Calculations on thallium(I) oxide [P-3m1, No. 164] with r²SCAN+rVV10 yield a lowest q = 0 optical phonon frequency ν_opt (minus sign if imaginary) of 44.62 cm⁻¹.